We ran r2SCAN on hexagonal Zr6CrSb2 (space group P-62m) and found that its shear modulus is 57.6 GPa, its Young's modulus is 146 GPa, its Poisson ratio is 0.27, its density is 7.08 g/cm³, its hydrostatic bulk modulus is 104 GPa and its universal anisotropy index is 0.32.
We ran r2SCAN on hexagonal Ba5(O2)(PO4)3 (space group P6_3/m) and found that its shear modulus is 27.6 GPa, its Young's modulus is 73.2 GPa, its Poisson ratio is 0.33, its density is 4.77 g/cm³, its hydrostatic bulk modulus is 70.1 GPa and its universal anisotropy index is 0.12.
When orthorhombic SbAsTe3 (space group Pnma) is calculated with r2SCAN+rVV10, the shear modulus is 9.6 GPa, the Young's modulus is 25.6 GPa, the Poisson ratio is 0.34, the density is 5.98 g/cm³, the hydrostatic bulk modulus is 23.7 GPa and the universal anisotropy index is 3.8.
We ran r2SCAN+rVV10 on tetragonal ordered In0.25Ga0.25Al0.5Sb (space group P-42m) and found that its shear modulus is 30 GPa and its Young's modulus is 75 GPa.
When tetragonal MnZn8 (space group I4/mmm) is calculated with r2SCAN, the shear modulus is 32 GPa and the Young's modulus is 87 GPa.
When hexagonal LaZrZn4 (space group P6/mmm) is calculated with r2SCAN, the shear modulus is 49.7 GPa, the Young's modulus is 124 GPa, the Poisson ratio is 0.25, the density is 6.75 g/cm³, the hydrostatic bulk modulus is 80.7 GPa and the universal anisotropy index is 0.22.
We ran r2SCAN on orthorhombic SrNiGe2 (space group Cmcm) and found that its shear modulus is 43.6 GPa, its Young's modulus is 110 GPa, its Poisson ratio is 0.26, its density is 6.13 g/cm³, its hydrostatic bulk modulus is 76.3 GPa and its universal anisotropy index is 0.23.
When rhombohedral PrNiO3 is calculated with r2SCAN+U, the shear modulus is 86.1 GPa, the Young's modulus is 223 GPa, the Poisson ratio is 0.29, the density is 7.34 g/cm³, the hydrostatic bulk modulus is 180 GPa and the universal anisotropy index is 0.10.
We ran r2SCAN on monoclinic Sc6BiAs2S3 (space group C2/m) and found that its shear modulus is 57.8 GPa, its Young's modulus is 142 GPa, its Poisson ratio is 0.23, its density is 4.98 g/cm³, its hydrostatic bulk modulus is 88.2 GPa and its universal anisotropy index is 0.40.
We ran r2SCAN+rVV10 on trigonal NaPt2Te3 (space group P-3m1) and found that its shear modulus is 17 GPa and its Young's modulus is 44 GPa.
We ran r2SCAN on tetragonal CaScPt2 (space group P4/mmm) and found that its shear modulus is 39.4 GPa, its Young's modulus is 105 GPa, its Poisson ratio is 0.33, its density is 10.2 g/cm³, its hydrostatic bulk modulus is 101 GPa and its universal anisotropy index is 0.19.
We ran r2SCAN+rVV10 on SbP2O6F2 (space group P-3) and found that its shear modulus is 20.4 GPa, its Young's modulus is 48.8 GPa, its Poisson ratio is 0.20, its density is 3.51 g/cm³, its hydrostatic bulk modulus is 25.4 GPa and its universal anisotropy index is 1.5.